DFT results

* SnInAgZr [Pmmm]: r2SCAN meta-GGA D(EF) 0.35 per eV per atom
* Ni₅Mg₇Y [Imm2]: r2SCAN meta-GGA D(EF) 0.49 per eV per atom
* Y2ScMg [P4/mmm]: r2SCAN meta-GGA D(EF) 0.87 per eV per atom
* CoFe₅ [P2/m]: r2SCAN meta-GGA D(EF) 0.57 per eV per atom
* Rh₂CaSb₂ [C2/m]: r2SCAN meta-GGA D(EF) 0.34 per eV per atom
* Ga₉Ni₂Sr [P6/mmm]: r2SCAN meta-GGA D(EF) 0.34 per eV per atom
* AlIn₂La₃ [P3̄m1]: r2SCAN meta-GGA D(EF) 0.35 per eV per atom
* Sc₂YSe₄ [Cmcm]: r2SCAN meta-GGA D(EF) 0.47 per eV per atom
* TlNi₂Y [Pmma]: r2SCAN meta-GGA D(EF) 0.70 per eV per atom
* LaInSn6 [P4/mmm]: r2SCAN meta-GGA D(EF) 0.37 per eV per atom
* YRh3Ge2 [P6/mmm]: r2SCAN meta-GGA D(EF) 0.25 per eV per atom
* Co₇Mg₄As₆ [Im3̄m]: r2SCAN meta-GGA D(EF) 0.26 per eV per atom